Calculated properties

Calculations on Rb5Na3S4 [Pm] with r²SCAN yield a mean distance from the Na site to its first shell of neighbours of 3.528 Å.